r²SCAN+rVV10 run on Rb2HgPtBr6 [Fm-3m] finished: shortest Pt–Br bond length = 2.53 Å, shortest Hg–Br bond length = 2.88 Å, shortest Rb–Br bond length = 3.83 Å
r2SCAN meta-GGA run on URu2Zn [P4/mmm] finished: shortest Ru–Zn bond length = 2.75 Å, shortest U–Ru bond length = 2.75 Å
r2SCAN meta-GGA run on RbNdP4O12 (rubidium neodymium tetraphosphate) [C2/c] finished: shortest P–O bond length = 1.48 Å, shortest Nd–O bond length = 2.44 Å, shortest Rb–O bond length = 2.89 Å
r²SCAN+rVV10 run on Tl5Mg3Br12 [P-62m] finished: shortest Mg–Br bond length = 2.67 Å, shortest Tl–Br bond length = 3.20 Å
r²SCAN+rVV10 run on AgTeCl6 [C2/m] finished: shortest Te–Cl bond length = 2.48 Å, shortest Ag–Cl bond length = 2.55 Å
r²SCAN+rVV10 run on Cs2PuI2Cl4 [I4/mmm] finished: shortest Pu–Cl bond length = 2.59 Å, shortest Pu–I bond length = 2.97 Å, shortest Cs–Cl bond length = 3.85 Å
r2SCAN meta-GGA run on YPtIn [P-62m] finished: shortest Pt–In bond length = 2.77 Å, shortest Y–Pt bond length = 3.02 Å
r2SCAN meta-GGA run on Sc6CSe2 [P2_1/c] finished: shortest Sc–C bond length = 2.27 Å, shortest Sc–Se bond length = 2.70 Å
r2SCAN meta-GGA run on Ga [P-1] finished: dNN(Ga–Ga) = 2.69 Å
r2SCAN meta-GGA run on Li8CeO6 [R-3] finished: shortest Li–O bond length = 1.88 Å, shortest Ce–O bond length = 2.26 Å
r2SCAN meta-GGA run on Sc2Fe3Ga [R-3m] finished: dNN(Fe–Fe) = 2.52 Å, shortest Fe–Ga bond length = 2.53 Å, shortest Sc–Fe bond length = 2.95 Å
r²SCAN+rVV10 run on Cs2Li12Te7 [P-3] finished: shortest Li–Te bond length = 2.72 Å, shortest Cs–Te bond length = 3.74 Å
r²SCAN+rVV10 run on CaYAuTe2Se [Cmcm] finished: shortest Au–Se bond length = 2.67 Å, shortest Au–Te bond length = 2.73 Å, shortest Y–Se bond length = 2.96 Å, shortest Ca–Se bond length = 3.01 Å
r2SCAN meta-GGA run on Bi3TiO7 [C222_1] finished: shortest Ti–O bond length = 1.88 Å, shortest Bi–O bond length = 2.22 Å
r2SCAN meta-GGA run on MgPd5As2 [C2/m] finished: shortest Pd–As bond length = 2.45 Å, shortest Mg–Pd bond length = 2.64 Å
r2SCAN meta-GGA run on Fe2IrAl3 [P4/mmm] finished: shortest Fe–Al bond length = 2.55 Å, shortest Ir–Al bond length = 2.58 Å
r2SCAN meta-GGA run on U4Ru7Ge6 [Im-3m] finished: shortest Ru–Ge bond length = 2.60 Å, shortest U–Ru bond length = 2.95 Å
r2SCAN meta-GGA run on Ti3NbNi12 [P4/mmm] finished: shortest Ti–Ni bond length = 2.51 Å, dNN(Ni–Ni) = 2.53 Å, shortest Nb–Ni bond length = 2.54 Å
r²SCAN+rVV10 run on LaAgTe2 [P-421m] finished: shortest Ag–Te bond length = 2.95 Å, shortest La–Te bond length = 3.12 Å
r2SCAN meta-GGA run on TaNb12Au3 [Pmmm] finished: dNN(Nb–Nb) = 2.54 Å, shortest Nb–Au bond length = 2.91 Å, shortest Ta–Nb bond length = 2.91 Å
r2SCAN meta-GGA run on CaAlGe [P-6m2] finished: shortest Al–Ge bond length = 2.44 Å, shortest Ca–Al bond length = 3.29 Å
r²SCAN+rVV10 run on Hg2HfCl5 [P-1] finished: shortest Hf–Cl bond length = 2.40 Å, dNN(Hg–Hg) = 2.66 Å
r²SCAN+U+rVV10 run on CaCuCl4 [P2_1/c] finished: shortest Cu–Cl bond length = 2.28 Å, shortest Ca–Cl bond length = 2.71 Å
r2SCAN meta-GGA run on Ti4CuAu [P4/mmm] finished: shortest Ti–Cu bond length = 2.69 Å, dNN(Ti–Ti) = 2.81 Å, shortest Ti–Au bond length = 2.85 Å
r²SCAN+rVV10 run on ZrSe2 [P-6m2] finished: shortest Zr–Se bond length = 2.68 Å
r2SCAN meta-GGA run on Na3CeF7 [Cm] finished: shortest Ce–F bond length = 2.18 Å, shortest Na–F bond length = 2.27 Å
r2SCAN meta-GGA run on Th6Cd7 [Pbam] finished: dNN(Cd–Cd) = 2.95 Å, dNN(Th–Th) = 3.13 Å, shortest Th–Cd bond length = 3.33 Å
r2SCAN meta-GGA run on Pr12Pt7In [I4/mcm] finished: shortest Pr–Pt bond length = 2.85 Å, shortest Pr–In bond length = 3.41 Å
r2SCAN meta-GGA run on Sr8Mg2In [Imm2] finished: shortest Sr–In bond length = 3.41 Å, shortest Sr–Mg bond length = 3.53 Å
r²SCAN+rVV10 run on CrGeTe3 (chromium germanium tritelluride) [Cmc2_1] finished: shortest Ge–Te bond length = 2.70 Å, shortest Cr–Te bond length = 2.72 Å
r2SCAN meta-GGA run on ThNiSi3 [Cmmm] finished: shortest Ni–Si bond length = 2.31 Å, shortest Th–Si bond length = 3.06 Å
r2SCAN meta-GGA run on NbFeNiGa [I-4m2] finished: shortest Fe–Ga bond length = 2.59 Å, shortest Nb–Fe bond length = 2.59 Å, shortest Nb–Ni bond length = 2.59 Å